Simulation summary

DFT-r2SCAN gives orthorhombic CdBeSe<sub>2</sub> (#33) a mass per unit volume of 5.217 g cm⁻³, an average nearest-neighbor distance ⟨d<sub>NN</sub>⟩ of 2.342 Å, a unit-cell parameter a of 6.787 Å, a cell length b of 8.033 Å, a c of 6.524 Å and a mean bond length at the Cd site for 4-fold coordination of 2.649 Å.